compound; symmetry; case; theory; remark; result
cubic BAs; -; v_As–v_B pair; HSE06; "v_As–v_B(-2) can rearrange into a lower defect; v_As–v_B can rearrange into a lower defect"; "trap level Et − Ev (-2/-3) 1.81 eV; trap depth Ec − Et (-2/-3) 0.02 eV"
diamond (C); -; N_i; r²SCAN with HSE06 band edges; -; "trap level Et − Ev (+1/0) 0.75 eV; trap depth Ec − Et (+1/0) 4.56 eV; trap level Et − Ev (0/-1) 4.07 eV; trap depth Ec − Et (0/-1) 1.24 eV"
SiAs4Se8; F-43m; Sn_As; r²SCAN+rVV10 with HSE06 band edges; -; "trap level Et − Ev (+1/0) 0.57 eV; trap depth Ec − Et (+1/0) 0.46 eV; trap level Et − Ev (0/-1) 0.71 eV; trap depth Ec − Et (0/-1) 0.32 eV"
Ba3HfF10; Cmcm; Al_Hf; DD-RSH-CAM; further charges may be stable; "trap level Et − Ev (0/-1) 4.81 eV; trap depth Ec − Et (0/-1) 7.75 eV"
Hg3ZnS4; P-43m; interstitial S; r²SCAN+rVV10 with HSE06 band edges; further charges may be stable; "trap level Et − Ev (+4/+2) 0.09 eV; trap depth Ec − Et (+4/+2) 0.95 eV; trap level Et − Ev (+2/+1) 0.53 eV; trap depth Ec − Et (+2/+1) 0.52 eV; trap level Et − Ev (+1/0) 0.63 eV; trap depth Ec − Et (+1/0) 0.42 eV"
BaMgTe2; Pnma; Li_Mg; r²SCAN+rVV10 with HSE06 band edges; further charges may be stable; "trap level Et − Ev (0/-1) 0.42 eV; trap depth Ec − Et (0/-1) 1.53 eV"
BaAlNbO5; C2/c; Al_Nb; HSE06; -; "trap level Et − Ev (-1/-2) 1.59 eV; trap depth Ec − Et (-1/-2) 2.89 eV"
CaAlSiO4F; C2/c; v_Si; HSE06; further charges may be stable; "trap level Et − Ev (-2/-3) 3.84 eV; trap depth Ec − Et (-2/-3) 3.43 eV; trap level Et − Ev (-3/-4) 4.08 eV; trap depth Ec − Et (-3/-4) 3.19 eV"
m-ZrO2; -; Al_Zr–Mg_Zr pair; r2SCAN; "the host may rearrange around Al_Zr–Mg_Zr(+1); the host may rearrange around Al_Zr–Mg_Zr(0)"; trap level Et − Ev (+1/0) -0.14 eV
BaAgAs; P63/mmc; K_Ba; r²SCAN+rVV10 with HSE06 band edges; -; "trap level Et − Ev (0/-1) 0.01 eV; trap depth Ec − Et (0/-1) 0.68 eV"
Ba4Ga2O7; P21/c; Ga_i; HSE06; -; "trap level Et − Ev (+3/+1) 2.71 eV; trap depth Ec − Et (+3/+1) 2.33 eV; trap level Et − Ev (+1/-1) 4.01 eV; trap depth Ec − Et (+1/-1) 1.03 eV; trap level Et − Ev (-1/-2) 4.06 eV; trap depth Ec − Et (-1/-2) 0.98 eV"
non-crystalline Si0.4N0.4O0.2; -; Ti_Si, averaged over sites; HSE06; "this method failed its lab check in oxides; a learned potential made the glass; the carrier often lies away from the defect"; "trap level Et − Ev (+1/0) 0.45 eV; trap depth Ec − Et (+1/0) 4.24 eV"